Ni3Zr2 (Cmcm), spin-orbit: if heavy; r2SCAN; r2SCAN resistivity of a square wire of width 8 nm at room temperature, including any spin-orbit correction: 57.0 uOhm cm